First-principles data

At the PBEsol+D3(BJ) level, Li2O (Fm-3m, cubic) (uniaxial ε_[001] = +4.5%, ε⊥ = 0) shows a min. optical phonon freq. at Γ (imag. as negative) of 443.9 cm⁻¹.
According to DFT-HSE06, Ga3NPSb (P3m1, trigonal) (pressurized to 4 GPa) has a min. optical phonon freq. at Γ (imag. as negative) of 45.28 cm⁻¹.
According to AM05, N2OSiTi (I4mm, tetragonal) has a min. optical phonon freq. at Γ (imag. as negative) of 230.4 cm⁻¹.
According to DFT-PBEsol, InAl3Sb4 (Pmm2) has a min. optical phonon freq. at Γ (imag. as negative) of 43.31 cm⁻¹.
According to DFT-HSE06, LaS2Y (P4/mmm, tetragonal) has a min. optical phonon freq. at Γ (imag. as negative) of 93.34 cm⁻¹.
At the DFT-r2SCAN level, AuCd5 (P-62m) shows a min. optical phonon freq. at Γ (imag. as negative) of 53.85 cm⁻¹.
At the DFT-PBEsol level, CaLu2O4 (Fd-3m, cubic) shows a min. optical phonon freq. at Γ (imag. as negative) of 70.79 cm⁻¹, an average high-frequency dielectric constant of 3.910, an average κL at 300 K of 13.57 W/(m·K), a κl,avg (300 K, no isotope scattering) of 13.59 W/(m·K), a directionally averaged long-wavelength refractive index of 1.977 and a Δn (ne − no) of 0.000.
At the DFT-r2SCAN level, Cs2P2Si (Ibam, orthorhombic) (lattice parameters set to Cs2GeP2 values) shows a min. optical phonon freq. at Γ (imag. as negative) of 38.46 cm⁻¹, an average high-frequency dielectric constant of 5.076 and a directionally averaged long-wavelength refractive index of 2.253.